Simulation summary

Crystal, Space group, System, Functional, Transition level above valence band (+1/0) [eV], Transition level below conduction band (+1/0) [eV], Transition level above valence band (0/-1) [eV], Transition level below conduction band (0/-1) [eV]
AgIrO8S2, C2/m, "point defect C(O), site 8j at 0.02 0.26 0.29", HSE, 0.43, 3.20, 2.22, 1.41